orthorhombic GeS in Pnma, Al on Ge's site
functional: r2SCAN+rVV10 with HSE06 band edges
luminescence band width at room temperature for capture of a hole by the defect with charge -1: 0.35 eV

tetragonal La2Zn4In3Ga in #115
functional: DFT-r2SCAN
theoretical Eg: 0.0 eV

monoclinic Na3TaF8 in #15
functional: DFT-r2SCAN
theoretical Eg: 5.7 eV

rhombohedral K4MnBr6 in #167
functional: r2SCAN+U+rVV10
formation enthalpy: -1.8 eV atom⁻¹

monoclinic BaFe2S3 in #6
functional: DFT-r2SCAN
magnetic moment per atom: 0.0 μB/atom

tetragonal La2NiPdN in #123
functional: DFT-r2SCAN
magnetic moment per atom: 0.1 μB/atom

La2MgCBi in P4/mmm
functional: r2SCAN+rVV10
V/N: 25 Å3/atom

RbZn4As3 in P4/mmm
functional: DFT-r2SCAN
phonon contribution to the Helmholtz free energy (T = 50 K): 22 meV per atom
phonon contribution to the Helmholtz free energy (T = 100 K): 15 meV per atom
phonon contribution to the Helmholtz free energy (T = 200 K): -12 meV per atom
phonon contribution to the Helmholtz free energy (T = 298 K): -50 meV per atom
phonon contribution to the Helmholtz free energy (T = 600 K): -211 meV per atom
phonon contribution to the Helmholtz free energy (T = 1000 K): -484 meV per atom

cubic Hf3ZrN in #221
functional: DFT-r2SCAN
unscreened Drude ħω_p: 4.28 eV
first (lowest) plasmon energy: 12.39 eV
plasmonic figure of merit −ε′/ε″ at 633 nm: 0.08
solar energy absorption of an opaque layer: 44 %
T_lum (film thickness 10 nm): 28 %
mean imaginary part of the interband dielectric function from 800 to 2500 nm: 30

orthorhombic Sc2Mg5Al in #38
functional: DFT-r2SCAN
imaginary dielectric function ε2 (interband only) at 3 eV: 12
imaginary dielectric function ε2 (interband only) at 5 eV: 5.7

orthorhombic Ni4SiB in #62
functional: DFT-r2SCAN
B0: 236 GPa

Pnma SrHfO3(010) on F-43m InP(100), fit 2
functional: r2SCAN+rVV10 with HSE06 band edges
valence band offset ΔEv (positive if lower in the substrate): -1.99 eV
conduction band offset ΔEc (positive if lower in the substrate): 2.37 eV

cubic DyTl in #221
functional: DFT-r2SCAN
nearest-neighbour Dy–Tl distance: 3.26 Å

rhombohedral HfTi4Mo3 (11-20) in #166
functional: DFT-r2SCAN
work function φ: 4.3 eV

Mo2CrTaN4 in P-3m1
functional: DFT-PBEsol
single-crystal elastic constant C33: 800.7 GPa
single-crystal elastic constant C44: 234.5 GPa
Poisson's ratio (Hill): 0.243
polycrystalline longitudinal elastic wave velocity vl: 8.040 km s⁻¹
transverse acoustic velocity vT in polycrystalline form: 4.685 km s⁻¹
Debye temperature from elastic constants: 728.8 K

Ta4BC in P2/m
functional: DFT-r2SCAN
Ta 5d PDOS at EF (states/eV/Ta atom): 0.59
B 2p PDOS at EF (states/eV/B atom): 0.16
C 2p PDOS at EF (states/eV/C atom): 0.10

Rh3Zn2Si2 in R-3m
functional: DFT-r2SCAN
elastic tensor component C11: 287 GPa
elastic tensor component C12: 163 GPa
elastic tensor component C13: 122 GPa
elastic tensor component C33: 233 GPa
elastic tensor component C44: 47.5 GPa
elastic tensor component C14: -2.7 GPa

monoclinic MgP2O6 in #15
functional: DFT-r2SCAN
electron effective mass m*: 0.51 mₑ

rhombohedral K8H3Cl4F in #166
functional: r2SCAN+rVV10
hull distance: 23 meV per atom
crystal binding energy relative to isolated atoms: 2.89 eV atom⁻¹
theoretical density: 1.93 g/cm3

trigonal AgMgGaF6 in #163, missing F atom (v_F), at the allowed chemical potentials that minimize its formation energy
functional: r2SCAN with HSE06 band edges
defect formation energy at mid-gap: 2.39 eV

orthorhombic BaNi5Sb3 in #63
functional: DFT-r2SCAN
σ_abs/V for a small spherical nanoparticle in water at λ = 400–700 nm: 26 μm²/μm³
σ_abs/V for a small spherical nanoparticle in water at λ = 700–1350 nm: 6.3 μm²/μm³

rhombohedral Ga3Sn(BO3)4 in #155
functional: DFT-r2SCAN
magnetic moment per atom: 0.0 μB/atom

tetragonal Ca4AgAl in #123
functional: DFT-r2SCAN
imaginary dielectric function ε2 (interband only) at 0.5 eV: 55
imaginary dielectric function ε2 (interband only) at 0.75 eV: 27
imaginary dielectric function ε2 (interband only) at 1 eV: 20
imaginary dielectric function ε2 (interband only) at 1.25 eV: 22
imaginary dielectric function ε2 (interband only) at 1.5 eV: 13
imaginary dielectric function ε2 (interband only) at 2 eV: 5.9

Dy2OS2 in P21/c, S on O's site, in the growth that favours it most
functional: r2SCAN with HSE06 band edges
formation energy (charge 0, Fermi level at VBM): 1.72 eV

orthorhombic ZnIn2SnN4 in #25
functional: vdW-DF2
highest Γ-point phonon frequency of the simulation cell: 556.9 1/cm

orthorhombic Ag2CdSnTe2Se2 in #42
functional: r2SCAN+rVV10
average on-site force constant of Ag: 53 N/m
average on-site force constant of Cd: 72 N/m
average on-site force constant of Sn: 158 N/m
average on-site force constant of Te: 109 N/m
average on-site force constant of Se: 109 N/m

hexagonal Sc4ZnSnN2 in #187
functional: DFT-r2SCAN
Sn 5p PDOS per atom integrated over occupied states: 2.9
occupied Sn 5p band center relative to the Fermi level: -3.00 eV
N 2p PDOS per atom integrated over occupied states: 4.2
occupied N 2p band center relative to the Fermi level: -4.21 eV

monoclinic Ga4Al2Bi in #12
functional: DFT-r2SCAN
remark: metallic, and in good metals electrons carry most of the heat
Pugh's ratio B/G: 4.42
vl: 3.27 km s⁻¹
sound velocity vT (shear mode): 1.36 km s⁻¹
mean sound speed: 1.54 km s⁻¹
Debye temperature TD: 169 K
minimum lattice thermal conductivity: 0.46 W m⁻¹ K⁻¹

γ-MoC in P-6m2
functional: DFT (LDA)
DOS within ~0.4 eV of EF: 0.225 states/eV per atom

Mg2TeS in R3m
functional: r2SCAN+SOC
Seebeck coefficient α at 900 K without doping: -461 uV/K

rhombohedral In3PO7 in #160
functional: DFT-PBEsol
low-frequency dielectric constant: 12

K3Gd(C2O4)3·3H2O in P-1
functional: r2SCAN+rVV10
G-modulus: 12.9 GPa
E: 34.0 GPa
Poisson coefficient: 0.32
theoretical density: 2.71 g/cm3
inverse volume compressibility: 30.5 GPa
universal elastic anisotropy index: 1.4